DFT results

Q: What does PBE give for V2WC3 in I4/mmm?
A: The cell volume is 115.4 Å³, the number of formula units Z is 2 and the volume per atom is 9.620 Å³.

Q: What does r2SCAN give for Si2NbTa2C5 in Imm2, no. 44?
A: The cell volume is 204.1 Å³ and the number of atoms in the cell is 20.

Task: estimate the r2SCAN+rVV10 result for EuIn2P2 in P63/mmc, no. 194.
Answer: cell volume (Z = 2) 252.4 Å³

Q: What does PBEsol give for MoRu5Si4 in P4/mmm, no. 123?
A: The cell volume is 127.0 Å³ and the number of formula units Z is 1.

Task: estimate the r2SCAN result for Ag3MgF7 in C2/m, no. 12.
Answer: cell volume 293.5 Å³ and number of formula units Z 2

Q: What does vdW-DF2 give for V2Pd5Rh in I4/mmm, no. 139?
A: The cell volume is 254.3 Å³ and the number of formula units Z is 2.

Q: What does PET-MAD-S 1.6 (machine-learned potential) give for SrYPd2 in Pm?
A: The cell volume (4 atoms) is 98.15 Å³.

Task: estimate the LDA result for Fe5GaSn2 in I4/mmm, no. 139 (remark: doubtful: it relaxed to a cell whose proportions differ from the given one's by over 8%).
Answer: cell volume (16 atoms) 199.0 Å³

Q: What does PET-OMAD-S (machine-learned potential) give for In5P2As2Sb in Imm2?
A: The cell volume is 564.8 Å³ and the number of formula units Z is 2.

Task: estimate the r2SCAN+rVV10 result for HgMnAl4Se8 in P-4, no. 81.
Answer: cell volume 351.5 Å³, number of formula units Z 1 and volume per atom 25.11 Å³

Q: What does GFN1-xTB (tight binding) give for SnGe8Si3 in Pmm2?
A: The cell volume (Z = 1) is 290.8 Å³ and the volume per atom is 24.23 Å³.

Q: What does HSE06+D3 give for LiH2I in P21/m, no. 11 (remark: doubtful)?
A: The cell volume is 155.2 Å³ and the number of atoms in the cell is 8.

Q: What does PBEsol give for ZnSnAsSb in Cc, no. 9?
A: The cell volume (Z = 4) is 445.8 Å³ and the volume per atom is 27.86 Å³.

Task: estimate the HSE06 result for CaLa2Co2 in P2/m, no. 10 (remark: doubtful: this method may have relaxed the cell to another structure than the given one).
Answer: cell volume 135.9 Å³ and number of formula units Z 1

Q: What does r2SCAN give for NiVReO6 in P42nm, no. 102?
A: The cell volume is 184.1 Å³ and the number of formula units Z is 2.

Task: estimate the r2SCAN result for Na4CaOs3O12 in P3, no. 143.
Answer: cell volume (20 atoms) 246.6 Å³

Q: What does r2SCAN give for La17CmO24Cl6 in P2/m, no. 10?
A: The cell volume is 931.7 Å³ and the number of atoms in the cell is 48.

Q: What does MACE-MPA-0 (machine-learned potential) give for Nb2Ti2CN in Pm, no. 6?
A: The cell volume (6 atoms) is 79.56 Å³.

Q: What does HSE06+D3 give for MgNiO2 in P4/mmm, no. 123?
A: The cell volume (Z = 1) is 35.48 Å³.

Q: What does PBEsol give for BaSr3Cu2Si4O14 in Cm, no. 8?
A: The cell volume is 675.0 Å³ and the number of atoms in the cell is 48.

Task: estimate the MS1 result for Sr2CaSbBr2Cl in P4/mmm.
Answer: cell volume 253.4 Å³ and number of formula units Z 1

Q: What does HSEsol give for Cs2Pd2Se5 in Fmmm?
A: The cell volume (Z = 4) is 1032 Å³.

Task: estimate the PET-OMAD-S+D3(BJ) (machine-learned potential) result for WS2 in P63/mmc, no. 194.
Answer: cell volume 99.17 Å³, number of formula units Z 2 and volume per atom 16.53 Å³

Q: What does HSE06 give for MnCoSi in Pnma (remark: doubtful)?
A: The cell volume is 147.3 Å³ and the number of formula units Z is 4.